Calculated properties

At the PBE+U level, the rubidium vanadium oxide Rb4VO4 (space group P-1, No. 2) shows a volume of the unit cell of 400.3 Å³ and a number of formula units Z of 2.